DFT results

When Ruddlesden-Popper Ba2SnO4 (space group I4/mmm) (+0.8% uniaxial strain along [001]) is calculated with DFT (PBEsol), the softest optical mode frequency at q = 0 (negative if unstable) is 85.44 cm^-1, the Tr(κ_L)/3 at 300 K is 4.204 W/m-K, the phonon thermal conductivity perpendicular to the c-axis at 300 K is 4.602 W/m-K, the κ_L along the c axis at 300 K is 3.406 W/m-K and the average lattice thermal conductivity of the isotopically pure crystal at 300 K is 4.221 W/m-K. We ran r²SCAN+rVV10 on PbTe (space group P63/mmc) and found that its theoretical density is 7.98 g/cm3, its E_compound − E_competing phases is 44 meV per atom and its cohesive energy E_c is 3.23 eV atom⁻¹. In the lab, PbTe (Fm-3m) shows a cohesive energy of 465 kJ/mol (heats of formation). In the lab, PbTe (altaite, Fm-3m) shows a density of 8.2 g/cm³. We ran r²SCAN+rVV10 on UBi2 (space group P4/nmm) and found that its formation energy is -0.3 eV atom⁻¹. When it is measured, the formation enthalpy is -102 kJ/mol, or -0.354 eV/atom (298 K). When a 2D slab of 3R-MoSSe (space group #160) (2 layers) is calculated with PBE+D3(BJ), the cleaving energy is 0.6 J/m².